According to DFT (PBEsol), Ta3W [Cmcm] has a unit cell volume of 272.9 Å³ and a number of formula units Z of 4.